{"compound": "cubic Sc3Ni20B6", "space_group": "#225", "system": "Va(Ni) (q = 0), Wyckoff site 48h, x = 0, y = 0.17, z = 0.17, nickel-rich growth", "method": "r2SCAN", "E_form [eV]": 1.45}
{"compound": "tetragonal La2IrRhP2O2", "space_group": "#115", "system": "Va(O) (q = 0) (site 1 of 2), relative to the pure elements, supercell of 32 atoms", "method": "r²SCAN+D3(BJ)", "E_form [eV]": 5.74}